DFT results

According to r2SCAN+rVV10, HfZr2S6 (C2/m) has a SOC-corrected cohesive energy of 5.84 eV atom⁻¹. At the r2SCAN level, Hf2Fe2CoIrAl2 (P-4m2) shows a SOC-corrected cohesive energy of 5.47 eV atom⁻¹. According to r2SCAN, WCr2Si6 (C222) has a SOC-corrected cohesive energy of 4.94 eV atom⁻¹. At the r2SCAN level, Rb2IrH7 (C2/c) shows a SOC-corrected cohesive energy of 2.79 eV atom⁻¹. According to r2SCAN, Li6HfTi2N6 (P-3) has a SOC-corrected cohesive energy of 4.83 eV atom⁻¹. At the r2SCAN+rVV10 level, C30H28Cl2N4O2Pt (P-1) shows a SOC-corrected cohesive energy of 4.98 eV atom⁻¹. According to r2SCAN+rVV10, C12H12Cl2N2Pt (C2/c) has a SOC-corrected cohesive energy of 4.91 eV atom⁻¹. According to r2SCAN, La2OsO5 (I4/m) has a SOC-corrected cohesive energy of 6.55 eV atom⁻¹. According to r2SCAN, Rb3TaCl2F6 (C2/m) has a SOC-corrected cohesive energy of 4.50 eV atom⁻¹. According to r2SCAN, LiTiIrSi (F-43m) has a SOC-corrected cohesive energy of 5.23 eV atom⁻¹. According to r2SCAN, Hf3ZrN3 (I-43m) has a SOC-corrected cohesive energy of 7.07 eV atom⁻¹. According to r2SCAN, Ta3N5 (Cmcm) has a SOC-corrected cohesive energy of 7.08 eV atom⁻¹. According to r2SCAN, La3Mg2TaO9 (P21/c) has a SOC-corrected cohesive energy of 6.67 eV atom⁻¹. At the r2SCAN level, YCuW2O8 (P-1) shows a SOC-corrected cohesive energy of 6.27 eV atom⁻¹. According to r2SCAN+rVV10, Rb2HfCl4F2 (C2/m) has a SOC-corrected cohesive energy of 4.46 eV atom⁻¹. According to r2SCAN+rVV10, C3H20Cl2N2O5Pt (P-1) has a SOC-corrected cohesive energy of 3.70 eV atom⁻¹.